Computed values

At the DFT (r2SCAN) level, URh6Si4 (P-6m2) shows an atomic volume of 14.5 Å³/atom. At the r2SCAN+rVV10 level, Pmmn Ag3Sn(001) on Pm-3m TiRe(100) shows a work of separation of 3.59 J m-2, a shortest interatomic distance across the interface of 2.79 Å and a V_CPD of -0.29 eV. At the DFT (r2SCAN) level, SrCa3(CO3)4 (R32) shows a NLO coefficient d_powder of 0.96 pm/V, a largest second-harmonic generation d coefficient for all-parallel polarisations of 1.40 pm/V and a Miller's delta of 0.244 pm/V. According to DFT (r2SCAN), Ti₂ZnN MAX phase (biaxially strained by +2% in the (0001) plane) has an atomic volume of 13.4 Å³/atom. According to DFT (r2SCAN), Cs₂Cr₂O₇ (P1̄) has an avg. Bader vol. (Cs) of 35.8 Å^3, an avg. Bader vol. (Cr) of 7.5 Å^3 and an avg. Bader vol. (O) of 18.9 Å^3. At the DFT (r2SCAN) level, CsSrH₂F (P4/mmm) shows a theoretical Eg^dir of 3.18 eV. At the r2SCAN+U level, LiCuF3 (Cc) shows an average net Bader charge per Li atom of 0.92 e, an average net Bader charge per Cu atom of 1.44 e and an average net Bader charge per F atom of -0.79 e. At the HSE06 + spin-orbit coupling level, the interface of AlP0.0625As0.9375 with Ga0.75Al0.25As, coherently strained to (001)-oriented Ga0.75Al0.25As shows a ΔEc (Ga0.75Al0.25As relative to AlP0.0625As0.9375) of 0.103 eV, a ΔEv (AlP0.0625As0.9375 relative to Ga0.75Al0.25As) of -0.468 eV, a theoretical bandgap of AlP0.0625As0.9375 of 1.985 eV and a theoretical bandgap of Ga0.75Al0.25As of 1.620 eV.